orthorhombic EuAg₄Au (Cmmm, orthorhombic)
functional: r2SCAN
remark: another spin order may be lower
magnetic moment: 7.23 μB per formula unit

tetragonal Th₂Ge (I4/mcm, tetragonal)
functional: PBE
magnetic moment: 0.00 μB/formula unit

cubic Mg₂PtCd (Fm3̄m, cubic)
functional: PBEsol
net moment per formula unit: 0.00 μB

orthorhombic Ca₂Ni₇P₄ (Pmn2₁, orthorhombic)
functional: r2SCAN+rVV10
net magnetic moment per f.u.: 0.00 Bohr magnetons